When Ru₂W [No. 139] is calculated with PBEsol, the resistivity–mean free path product in the basal plane is 4.365 10⁻¹⁶ Ω m² and the (ρλ)_c is 5.921 10⁻¹⁶ Ω m².